Simulation summary

[r2SCAN with HSE06 band edges] AgAl2CuS4 in I-42m, Cu_Al center: zero-phonon transition energy for hole capture by the q = -2 defect = 1.59 eV, relaxation energy for hole capture in charge state -2 = 0.10 eV, vertical emission energy for radiative hole capture by the -2 state = 1.49 eV, emission linewidth at 300 K for hole capture by the -2 charge state = 0.17 eV
[r2SCAN+rVV10 with HSE06 band edges] AgAlSe4Si in I-4, Ti_Al center: ZPL energy for electron capture by the +1 charge state = 1.91 eV, E_rel (e⁻ capture at q = +1) = 0.15 eV, mean phonon energy ħω for electron capture at q = +1 = 38 meV, lower bound to the Huang-Rhys S factor for electron capture at a centre in charge state +1 = 4.1, classical ΔE_b for nonradiative electron capture at charge +1 = 4.99 eV, PL band maximum ħω_max for radiative capture of a CBM electron in charge state +1 = 1.76 eV
[r2SCAN with HSE06 band edges] ZnV2O6 in Pbcn, Zn vacancy (remark: further charges may be stable): ZPL energy for electron capture by the +2 charge state = 1.90 eV, E_rel (e⁻ capture at q = +2) = 0.94 eV, PL band maximum ħω_max for radiative capture of a CBM electron in charge state +2 = 0.96 eV, emission linewidth at 300 K for electron capture by the +2 charge state = 0.63 eV
[DD-RSH-CAM] hafnium orthosilicate in I41/amd, Ta_Si center: zero-phonon transition energy for hole capture by the q = 0 defect = 6.12 eV, relaxation energy for hole capture in charge state 0 = 1.36 eV, mean phonon energy ħω for hole capture at q = 0 = 76 meV, lower bound on the HR factor for hole capture at charge 0 = 17.8, ΔE_b (classical, nonradiative hole capture, q = 0) = 4.17 eV, vertical emission energy for radiative hole capture by the 0 state = 4.76 eV
[r2SCAN with HSE06 band edges] zirconium diphosphate in Pnnm, Sc_Zr center (remark: further charges may be stable; The perfect crystal gains by a distortion that a defect or a carrier set off in another calculation, so it is probably unstable at 0 K, and these numbers are for the undistorted form): ZPL energy for electron capture by the 0 charge state = 4.36 eV, E_rel (e⁻ capture at q = 0) = 1.42 eV, mean phonon energy ħω for electron capture at q = 0 = 92 meV, classical ΔE_b for nonradiative electron capture at charge 0 = 1.51 eV, PL band maximum ħω_max for radiative capture of a CBM electron in charge state 0 = 2.94 eV, emission linewidth at 300 K for electron capture by the 0 charge state = 0.88 eV
[r2SCAN with HSE06 band edges] O6RhSr2Ta in I4/m, Ti_Ta center (remark: further charges may be stable): ZPL energy for electron capture by the 0 charge state = 2.58 eV, E_rel (e⁻ capture at q = 0) = 0.46 eV, mean phonon energy ħω for electron capture at q = 0 = 77 meV, lower bound to the Huang-Rhys S factor for electron capture at a centre in charge state 0 = 6.0, classical ΔE_b for nonradiative electron capture at charge 0 = 2.44 eV, PL band maximum ħω_max for radiative capture of a CBM electron in charge state 0 = 2.12 eV
[r2SCAN with HSE06 band edges] Ca2INaO6 in P21/c, V_O center, Wyckoff position 4e at (0.18, 0.17, 0.45) (remark: further charges may be stable): ZPL energy for electron capture by the +1 charge state = 2.75 eV, E_rel (e⁻ capture at q = +1) = 1.49 eV, PL band maximum ħω_max for radiative capture of a CBM electron in charge state +1 = 1.26 eV, emission linewidth at 300 K for electron capture by the +1 charge state = 0.77 eV
[r2SCAN with HSE06 band edges] Ga2O9Pr4 in P21/c, N_O center, Wyckoff position 4e at (0.07, 0.75, 0.89): ZPL energy for electron capture by the 0 charge state = 3.05 eV, E_rel (e⁻ capture at q = 0) = 1.21 eV, mean phonon energy ħω for electron capture at q = 0 = 51 meV, lower bound to the Huang-Rhys S factor for electron capture at a centre in charge state 0 = 23.5, PL band maximum ħω_max for radiative capture of a CBM electron in charge state 0 = 1.85 eV
[r2SCAN with HSE06 band edges] MgPdPt2O6 in Cmmm, N on O's site, site 8p at 0.21 0.37 0: zero-phonon transition energy for hole capture by the q = -1 defect = 1.18 eV, relaxation energy for hole capture in charge state -1 = 0.57 eV, mean phonon energy ħω for hole capture at q = -1 = 38 meV, lower bound on the HR factor for hole capture at charge -1 = 15.2, ΔE_b (classical, nonradiative hole capture, q = -1) = 0.16 eV, vertical emission energy for radiative hole capture by the -1 state = 0.61 eV
[r2SCAN with HSE06 band edges] Ag2BaMgO8V2 in P-3, N_O center, at (x, y, z) = (0.09, 0.33, 0.68), Wyckoff 6g: ZPL energy for electron capture by the 0 charge state = 2.76 eV, E_rel (e⁻ capture at q = 0) = 0.75 eV, mean phonon energy ħω for electron capture at q = 0 = 61 meV, PL band maximum ħω_max for radiative capture of a CBM electron in charge state 0 = 2.01 eV, emission linewidth at 300 K for electron capture by the 0 charge state = 0.55 eV
[r2SCAN with HSE06 band edges] GeN6Sr7 in Pbcn, Ge_i center: zero-phonon transition energy for hole capture by the q = +1 defect = 1.32 eV, relaxation energy for hole capture in charge state +1 = 0.45 eV, mean phonon energy ħω for hole capture at q = +1 = 50 meV, lower bound on the HR factor for hole capture at charge +1 = 8.9, ΔE_b (classical, nonradiative hole capture, q = +1) = 0.43 eV, vertical emission energy for radiative hole capture by the +1 state = 0.87 eV
[r2SCAN with HSE06 band edges] calcite-type scandium borate in R-3c, Be_B center (remark: further charges may be stable): ZPL energy for electron capture by the 0 charge state = 4.90 eV, E_rel (e⁻ capture at q = 0) = 1.37 eV, mean phonon energy ħω for electron capture at q = 0 = 70 meV, lower bound to the Huang-Rhys S factor for electron capture at a centre in charge state 0 = 19.5, classical ΔE_b for nonradiative electron capture at charge 0 = 2.26 eV, PL band maximum ħω_max for radiative capture of a CBM electron in charge state 0 = 3.52 eV